{"formula": "Ag2SbBr5", "sg": "#8", "xc": "HSE", "calculated smallest direct gap [eV]": 3.08, "calculated band gap including spin-orbit coupling [eV]": 2.79, "calculated SOC-corrected minimum direct gap [eV]": 3.04}
{"formula": "MgAg14Sn", "sg": "#123", "xc": "r²SCAN", "compression modulus [GPa]": 96}
{"formula": "SrCaTeSe", "sg": "#160", "case": "H interstitial", "xc": "r²SCAN+rVV10 with HSE06 band edges", "(+/-) level relative to the valence band maximum [eV]": 1.02, "(+/-) level's depth below the conduction band minimum [eV]": 1.39}
{"formula": "Pt2AuBi8", "sg": "#12", "xc": "r²SCAN+rVV10", "electronic density of states at the Fermi level N(E_F) [per eV per atom]": 0.46}
{"formula": "Y5ScN6", "sg": "#12", "xc": "r²SCAN", "rms displacement u_rms of N along [100] at T = 298 K [Å]": 0.071, "root-mean-square displacement of nitrogen atoms along b at 298 K [Å]": 0.072, "rms vibrational amplitude of nitrogen in the c direction at 298 K [Å]": 0.072}
{"formula": "W4Mo3", "sg": "#166", "xc": "AM05", "DOS near E_F (about ±0.2 eV) [states/eV per atom]": 0.513}
{"formula": "Zn3O(SO4)2", "sg": "#11", "xc": "r²SCAN", "STH level depth [eV]": 2.06, "self-trapped hole (STH) binding energy [eV]": 0.579}
{"formula": "ScMo6S8", "sg": "P1", "xc": "r²SCAN", "Drude plasma frequency [eV]": 1.25, "rms band velocity at the Fermi level [×10⁵ m/s]": 1.46, "figure of merit ρ_0λ [×10⁻¹⁶ Ω m²]": 48.6, "lowest Drude plasma frequency [eV]": 1.13, "highest plasma frequency ω_p in any direction [eV]": 1.35, "ρ × λ (best axis) [×10⁻¹⁶ Ω m²]": 43.6}
{"formula": "Ca3RhAl3Si2", "sg": "#189", "xc": "r²SCAN", "electric field gradient V_zz at Ca [×10²¹ V/m²]": -0.40, "electric field gradient asymmetry η at the calcium nucleus": 0.87, "magnitude of the Ca quadrupole coupling constant [MHz]": 0.395, "highest Ca NQR frequency [MHz]": 0.078, "electric field gradient V_zz at Rh [×10²¹ V/m²]": -4.87, "electric field gradient asymmetry η at the rhodium nucleus": 0.00}
{"formula": "LiCu3 (112) surface", "sg": "#139", "xc": "r²SCAN", "electron work function [eV]": 4.02}
{"formula": "I4/mmm Ba3In2O6(001) on Fd-3m Ge(100)", "xc": "r²SCAN+rVV10", "closest atomic contact across the interface [Å]": 2.00, "interface dipole barrier [eV]": -2.88}
{"formula": "AgWO4", "sg": "#13", "xc": "r²SCAN", "effective mass of holes at 9° to the bc-plane normal [m0]": 1.2, "m_h* (∥ b) [m0]": 2.9, "hole effective mass at 9° from the c axis [m0]": 5.1}
{"formula": "La5GaSe8", "sg": "#82", "xc": "HSE06+SOC", "intrinsic thermopower at 900 K with a scattering rate proportional to the density of states [μV K⁻¹]": -382}
{"formula": "BaYAgSe3", "sg": "#63", "case": "vacant Se site, 8f site, fractional coordinates 0, 0.36, 0.05", "xc": "r²SCAN+rVV10 with HSE06 band edges", "remark": "further charges may be stable", "unpaired-electron count n_unp at a net charge of +2": 0.00, "unpaired-electron count n_unp at a net charge of +1": 1, "unpaired-electron count n_unp at a net charge of 0": 0.00}
{"formula": "Y3PdCd3Ge2", "sg": "#189", "xc": "r²SCAN", "Drude plasma frequency [eV]": 2.61, "rms band velocity at the Fermi level [×10⁵ m/s]": 4.66, "figure of merit ρ_0λ [×10⁻¹⁶ Ω m²]": 36.0, "lowest Drude plasma frequency [eV]": 2.07, "highest plasma frequency ω_p in any direction [eV]": 3.44, "ρ × λ (best axis) [×10⁻¹⁶ Ω m²]": 21.8}
{"formula": "Ga2Al5As5Sb2", "sg": "R3m", "xc": "RS-DDH", "calculated minimum direct band gap [eV]": 1.015}